1. orthorhombic Mg2SiO4 (magnesium orthosilicate) in Cmc21, Ta replacing Mg (Ta_Mg) (4-fold site), 1 in 12: r2SCAN substitution energy 5.05 eV
2. SnGe3Si in Cm, N substituting for Ge (site 1 of 6), 1 in 18: HSE06 (remark: doubtful: it includes the strain energy of another functional's geometry) substitution energy 2.16 eV